At the HSE06 + SOC level, CoAsS (cobalt sulfarsenide) (space group Pmn2₁) shows an electron mass in the lightest direction of 0.70 m_e, an electron mass in the heaviest direction of 0.96 m_e, an electron density of states mass of 0.85 m_e, an effective density of conduction states at 300 K of 2e+19 per cm³, a hole mass of 0.40 m_e and a hole mass in the lightest direction of 0.26 m_e. According to HSE06 + SOC, BiGeTe₃ (space group P3̄1m) has an electron mass in the lightest direction of 0.054 m_e, an electron mass in the heaviest direction of 0.19 m_e, an electron density of states mass of 0.060 m_e, an effective density of conduction states at 300 K of 3.7e+17 per cm³, a hole mass of 0.19 m_e and a hole mass in the lightest direction of 0.18 m_e. According to HSE06 + SOC, Cu₂GeS₃ (copper germanium sulfide) (space group Imm2) has an electron mass in the lightest direction of 0.18 m_e, an electron mass in the heaviest direction of 0.54 m_e, an electron density of states mass of 0.71 m_e, an effective density of conduction states at 300 K of 1.5e+19 per cm³, a hole mass of 0.58 m_e and a hole mass in the lightest direction of 0.25 m_e.